Computed values

Cd2 Cs1 Hg2 La1 (No. 164) was studied in PBEsol, where its resistivity at 300 K of a square wire 8 nm wide equals 48.2 μΩ cm.
Pt2 Ta1 (No. 71) was studied in PBEsol, where its resistivity at 300 K of a square wire 8 nm wide equals 12.0 μΩ cm.